Calculated properties

Formula & Symmetry & Theory & Result \\
\hline
As2HfSn2Zr3 & P3m1, #156 & optB86b-vdW & volume of the conventional unit cell 176.1 Å³; number of atoms in the cell 8 \\
F7IrSr & C2/m, #12 & DFT-PBE & volume of the conventional unit cell (Z = 4) 563.4 Å³ \\
gallium tantalate & Pnc2, #30 & hybrid DFT (HSE06) & volume of the conventional unit cell (Z = 2) 127.5 Å³ \\
Cd2N4NbW & P-6m2, #187 & AM05 & volume of the conventional unit cell (Z = 1) 92.00 Å³ \\
ZrTi3O8 & C222 & GFN1-xTB (tight binding) & volume of the conventional unit cell 259.9 Å³; number of atoms in the cell 24 \\
Ca3CuMgSe5 & Imm2, #44 & DFT-PBEsol & volume of the conventional unit cell 453.7 Å³; number of atoms in the cell 20 \\
CoGa2HgSr & P4/mmm, #123 & DFT (LDA) & volume of the conventional unit cell (5 atoms) 101.4 Å³; volume per atom 20.27 Å³ \\
AgIn6Sb & P4/mmm & r2SCAN+SOC & volume of the conventional unit cell 202.2 Å³; number of atoms in the cell 8 \\
KSrBe2(BO3)2F & P63/m & DFT (r2SCAN) & volume of the conventional unit cell 297.2 Å³; number of atoms in the cell 26 \\
HfN3Ti2 & P-3m1, #164 & DFT-PBE & volume of the conventional unit cell 62.10 Å³; number of atoms in the cell 6 \\
CuNi5 & P-6m2, #187 & PET-OMat-S (machine-learned potential) & volume of the conventional unit cell 65.68 Å³; number of formula units Z 1 \\
Mn8O30Sr13 & P-1, #2 & r2SCAN+U & volume of the conventional unit cell (Z = 1) 688.0 Å³; volume per atom 13.49 Å³ \\
Al4BaTe7 & Pmn21, #31 & DFT (r2SCAN) & volume of the conventional unit cell 830.6 Å³; number of atoms in the cell 24; volume per atom 34.61 Å³ \\
AuGaTe2 & P-3m1, #164 & PET-OMat-S (machine-learned potential) & volume of the conventional unit cell (Z = 1) 102.9 Å³ \\
Nb2S6Ti & P-3m1, #164 & DFT (LDA) & volume of the conventional unit cell 157.3 Å³; number of atoms in the cell 9 \\
FeTe2Tl & C2/m, #12 & r2SCAN+rVV10 & volume of the conventional unit cell 491.5 Å³; number of atoms in the cell 16 \\